Simulation summary

At the r2SCAN meta-GGA level, Th(SO4)(OH)2 (space group Pnma, no. 62) shows a bulk over shear modulus of 1.90, a longitudinal sound speed of 4.36 km/s, a transverse sound speed of 2.42 km/s, a mean sound speed of 2.70 km/s, a Debye temperature of 345 K and a minimum lattice thermal conductivity of 0.94 W/(m K).
According to r2SCAN meta-GGA, Ba3Cu2Si4 (barium copper silicide) (space group C2/m, no. 12) (remark: metallic, and in good metals electrons carry most of the heat) has a bulk over shear modulus of 1.68, a longitudinal sound speed of 4.60 km/s, a transverse sound speed of 2.65 km/s, a mean sound speed of 2.94 km/s, a Debye temperature of 298 K and a minimum lattice thermal conductivity of 0.64 W/(m K).